DFT results

AgCuHgGeSe$_4$ (I-4) | r2SCAN+rVV10 (remark: only rough, in a semimetal) | intermediate-to-maximum principal plasma frequency ratio 1